Calculated properties

With DFT-r2SCAN, we obtain for B1 La1 Ni4 (P6/mmm, #191) a phonon energy ħω below which 50% of the resistivity ρ(77 K) arises of 13 meV.
With DFT-r2SCAN, we obtain for Al1 Si3 Sr2 (Imm2, #44) a phonon energy ħω below which 50% of the resistivity ρ(77 K) arises of 15 meV.
With DFT-r2SCAN, we obtain for VRh3 (Pm-3m) a phonon energy ħω below which 50% of the resistivity ρ(77 K) arises of 19 meV.
With DFT-r2SCAN, we obtain for PtCu3 (Pm-3m) a phonon energy ħω below which 50% of the resistivity ρ(77 K) arises of 14 meV.
Calculations on fluorite-type platinum dialuminide with PBEsol with spin–orbit coupling yield a phonon energy ħω below which 50% of the resistivity ρ(77 K) arises of 9.9 meV.
With PBEsol with spin–orbit coupling, we obtain for Hf1 Ta2 (P6_3/mmc, #194) a phonon energy ħω below which 50% of the resistivity ρ(77 K) arises of 11 meV.
Calculations on P1 V1 Zr1 (Pnma, #62) with DFT-r2SCAN yield a phonon energy ħω below which 50% of the resistivity ρ(77 K) arises of 22 meV.
With DFT-PBEsol, we obtain for Ca2Ni7P4 (Pmn21) a phonon energy ħω below which 50% of the resistivity ρ(77 K) arises of 17 meV.